Calculated properties

beta-HfMo2O8 [C2/c], at 600 K; r2SCAN; κ_L,a 1.6 W/(m·K); κ_lat (b axis) 1.3 W/(m·K); κ_L along c 1.6 W/(m·K)
Sr2Bi2O2S3 [C2/m, no. 12], for T = 300 K; r2SCAN; κ_L,a 1.2 W/(m·K); κ_lat (b axis) 2.8 W/(m·K); κ_L along c 0.96 W/(m·K)
CuZn2(AsO4)2 [P-1], at 600 K; r2SCAN; lattice component of thermal conductivity (κ_l) 2.9 W/(m·K); lattice thermal conductivity κ_l in the absence of isotopic disorder 2.9 W/(m·K); lattice thermal conductivity κ_L for 100 nm grains 2.4 W/(m·K); thermal diffusivity of the lattice 0.93 mm²/s; ρc_v 3.15 MJ/(m³ K); anharmonic phonon linewidth as a percentage of phonon frequency (weighted by heat capacity) 4.5
Mn4P6ON12 [I-43m, no. 217], for T = 600 K; r2SCAN; lattice component of thermal conductivity (κ_l) 13 W/(m·K); lattice thermal conductivity κ_l in the absence of isotopic disorder 14 W/(m·K); lattice thermal conductivity κ_L for 100 nm grains 6.2 W/(m·K); thermal diffusivity of the lattice 4.4 mm²/s; ρc_v 2.97 MJ/(m³ K); anharmonic phonon linewidth as a percentage of phonon frequency (weighted by heat capacity) 1.8
AlSiAsS [P3m1, no. 156], for T = 600 K; r2SCAN+rVV10; κ_L,a 21 W/(m·K); κ_lat (b axis) 21 W/(m·K); κ_L along c 1.4 W/(m·K)
α-HfNBr, for T = 600 K; r2SCAN+rVV10; κ_L,a 6.7 W/(m·K); κ_lat (b axis) 5.7 W/(m·K); κ_L along c 0.45 W/(m·K)
Sr6TeSe5 [C2/m], at 300 K; r2SCAN+rVV10; lattice component of thermal conductivity (κ_l) 7.3 W/(m·K); lattice thermal conductivity κ_l in the absence of isotopic disorder 7.5 W/(m·K); lattice thermal conductivity κ_L for 100 nm grains 4.8 W/(m·K); thermal diffusivity of the lattice 5.7 mm²/s; ρc_v 1.28 MJ/(m³ K); anharmonic phonon linewidth as a percentage of phonon frequency (weighted by heat capacity) 0.76
BaAg2SnSe4 [I222], at 300 K; r2SCAN+rVV10; κ_L,a 0.67 W/(m·K); κ_lat (b axis) 0.45 W/(m·K); κ_L along c 0.47 W/(m·K) [observed: thermal conductivity 0.5 W/(m K) (298 K, lattice part)]
CuSbS3 [R-3, no. 148], for T = 600 K; r2SCAN+rVV10; κ_L,a 7.8 W/(m·K); κ_lat (b axis) 7.8 W/(m·K); κ_L along c 1.1 W/(m·K)
melilite-type Y2Be2SiO7, for T = 600 K; r2SCAN; κ_L,a 4.2 W/(m·K); κ_lat (b axis) 4.2 W/(m·K); κ_L along c 3.8 W/(m·K)
Zn2TiO4 [P4322], at 300 K; r2SCAN; κ_L,a 5.3 W/(m·K); κ_lat (b axis) 5.3 W/(m·K); κ_L along c 5.2 W/(m·K)
aluminogermanate sodalite Na4Al3Ge3O12Cl, for T = 600 K; r2SCAN; lattice component of thermal conductivity (κ_l) 2.6 W/(m·K); lattice thermal conductivity κ_l in the absence of isotopic disorder 2.6 W/(m·K); lattice thermal conductivity κ_L for 100 nm grains 1.9 W/(m·K); thermal diffusivity of the lattice 1.1 mm²/s; ρc_v 2.34 MJ/(m³ K); anharmonic phonon linewidth as a percentage of phonon frequency (weighted by heat capacity) 5.1